Computed values

When Rb₂ZrF₆ (space group No. 164) is calculated with r²SCAN+D3 (remark: the highest polar mode's), the ωTO(Γ) is 503 cm-1.

When zircon-type HoPO₄ is calculated with r²SCAN0 (remark: the highest polar mode's), the ωTO(Γ) is 1102 cm-1.